NaTlIn2Cl4 (No. 10) by r2SCAN+rVV10 → ΔE_f -1.3 eV atom⁻¹
Ti4RuAlN2 (No. 187) by HSE (remark: doubtful: it includes the strain energy of another functional's geometry) → ΔE_f -1.2 eV atom⁻¹